At the r2SCAN+rVV10 with HSE06 band edges level, cubic InP(110) with a cubic GeTe(110) overlayer shows a valence offset (film less substrate) of 1.22 eV and a conduction offset (film less substrate) of 0.12 eV. According to r2SCAN+rVV10 with HSE06 band edges, P4mm PbTiO3(100) on P42/nmc ZrO2(001) has a valence offset (film less substrate) of 1.92 eV and a conduction offset (film less substrate) of -0.91 eV.